Computed values

Crystal & Space group & System & Theory & Result \\
\hline
GaN & - & sulfur–carbon complex (S_N–C_Ga) & DFT (r2SCAN) & relative energy of the most stable configuration found at 3.23 Å separation (q = +2, closest pair set to zero) 1.41 eV; relative energy of the most stable configuration found at 3.73 Å separation (q = +2, closest pair set to zero) 1.05 eV; relative energy of the most stable configuration found at 3.74 Å separation (q = +2, closest pair set to zero) 0.94 eV; relative energy of the most stable configuration found at 4.54 Å separation (q = +2, closest pair set to zero) 0.70 eV \\
Cu2O & Pn-3m & Zn on Cu's site next to Zn on Cu's site & DFT (r2SCAN) & relative energy of the most stable configuration found at 4.25 Å separation (q = +2, closest pair set to zero) 0.00 eV \\
β-Ga2O3 & - & tin–fluorine complex (Sn_Ga–F_O) & DFT (r2SCAN) & relative energy of the most stable configuration found at 3.53 Å separation (q = +2, closest pair set to zero) -0.38 eV; relative energy of the most stable configuration found at 3.65 Å separation (q = +2, closest pair set to zero) -0.46 eV; relative energy of the most stable configuration found at 4.4 Å separation (q = +2, closest pair set to zero) -0.45 eV \\
alpha-SnO & #129 & vacancy–sodium complex (Vac_Sn–Na_Sn) & DFT (r2SCAN) & relative energy of the most stable configuration found at 4.94 Å separation (q = -3, closest pair set to zero) 0.06 eV \\
baddeleyite-type HfO2 & - & yttrium–aluminum complex (Y_Hf–Al_Hf) & DFT (r2SCAN) & relative energy of the most stable configuration found at 4.54 Å separation (q = -2, closest pair set to zero) 0.22 eV \\
cubic BN & - & carbon–carbon complex (C_N–C_B) & DFT (r2SCAN) & relative energy of the most stable configuration found at 2.99 Å separation (q = 0, closest pair set to zero) 1.40 eV \\
rutile GeO2 & - & antimony–antimony complex (Sb_Ge–Sb_Ge) & DFT (r2SCAN) & relative energy of the most stable configuration found at 4.41 Å separation (q = +2, closest pair set to zero) -0.21 eV \\
AlAs & - & tellurium–silicon complex (Te_As–Si_Al) & DFT (r2SCAN) & relative energy of the most stable configuration found at 4.71 Å separation (q = +2, closest pair set to zero) -0.25 eV \\
Si & - & phosphorus–vacancy pair (Vac_Si–P_Si) & DFT (r2SCAN) & relative energy of the most stable configuration found at 3.85 Å separation (q = +1, closest pair set to zero) 0.68 eV; relative energy of the most stable configuration found at 4.52 Å separation (q = +1, closest pair set to zero) 0.77 eV; relative energy of the most stable configuration found at 5.45 Å separation (q = +1, closest pair set to zero) 0.77 eV \\
bixbyite In2O3 & Ia-3 & F on O's site next to Ga on In's site & DFT (r2SCAN) & relative energy of the most stable configuration found at 4.78 Å separation (q = +1, closest pair set to zero) 0.31 eV; relative energy of the most stable configuration found at 4.98 Å separation (q = +1, closest pair set to zero) 0.24 eV \\
InGaZnO4 & #10 & lithium–lithium complex (Li_Zn–Li_Zn), long-range-ordered alloy & DFT (r2SCAN) & relative energy of the most stable configuration found at 4.61 Å separation (q = -2, closest pair set to zero) -0.10 eV; relative energy of the most stable configuration found at 4.68 Å separation (q = -2, closest pair set to zero) -0.08 eV \\
ZnO & - & sodium–fluorine complex (Na_Zn–F_O) & DFT (r2SCAN) & relative energy of the most stable configuration found at 3.23 Å separation (q = 0, closest pair set to zero) 0.52 eV; relative energy of the most stable configuration found at 3.79 Å separation (q = 0, closest pair set to zero) 0.55 eV; relative energy of the most stable configuration found at 4.57 Å separation (q = 0, closest pair set to zero) 0.54 eV \\
GaAs & - & tellurium–magnesium complex (Te_As–Mg_Ga) & DFT (r2SCAN) & relative energy of the most stable configuration found at 4.7 Å separation (q = 0, closest pair set to zero) 0.19 eV \\
rutile SnO2 & - & antimony–aluminum complex (Sb_Sn–Al_Sn) & DFT (r2SCAN) & relative energy of the most stable configuration found at 4.76 Å separation (q = 0, closest pair set to zero) 0.13 eV \\